DFT results

Task: estimate the vdW-DF2 result for trigonal MgCdSe2 (magnesium cadmium selenide) (space group P3m1) (same cell size and shape as MgZnSe2).
Answer: computed minimum direct band gap 1.389 eV

Q: What does PBE0 give for zinc-blende AlP?
A: The computed minimum direct band gap is 4.933 eV.
When AlP (F-43m) is measured, the smallest direct gap is 3.62 eV.

Q: What does GLLB-SC give for antifluorite Be2C (+1.6% equibiaxial strain in (001), other strain components zero)?
A: The computed minimum direct band gap is 5.129 eV.

Task: estimate the PBE0@PBE result for defect chalcopyrite Al2CdTe4 (space group I-4) (uniaxially strained by +1% along [100]).
Answer: computed minimum direct band gap 2.933 eV

Q: What does rSCAN give for tetragonal CaSrPCl (space group P4/mmm)?
A: The computed minimum direct band gap is 0.411 eV.

Q: What does GW (G₀W₀@PBE) give for KNO3 (space group R3m) (at 8 GPa)?
A: The computed minimum direct band gap is 6.661 eV.

Task: estimate the SCAN result for LiCuTa2O6 (space group R32).
Answer: computed minimum direct band gap 1.034 eV

Q: What does LDA give for the (010) surface of La2YScO6 (space group Cm) (7.5 Å film)?
A: The computed minimum direct band gap is 3.059 eV.